DFT results

Q: What does r2SCAN with HSE06 band edges give for a substitutional P impurity at the Si site in tetragonal SiS2 (defect formation energy minimized over growth conditions)?
A: The defect formation energy ΔH_D,q (q = +1, E_F = E_V) is -1.33 eV, the defect formation energy ΔH_D,q (q = 0, E_F = E_V) is 1.32 eV, the defect formation energy ΔH_D,q (q = -1, E_F = E_V) is 4.02 eV, the defect formation energy ΔH_D,q (q = -2, E_F = E_V) is 8.31 eV and the defect formation energy ΔH_D,q (q = -3, E_F = E_V) is 12.55 eV.

Q: What does r2SCAN with HSE06 band edges give for antisite O on the Cl sublattice in DyMoO4Cl [C2/m] (defect formation energy minimized over growth conditions)?
A: The defect formation energy ΔH_D,q (q = +1, E_F = E_V) is 0.41 eV, the defect formation energy ΔH_D,q (q = 0, E_F = E_V) is 2.11 eV and the defect formation energy ΔH_D,q (q = -1, E_F = E_V) is 4.04 eV.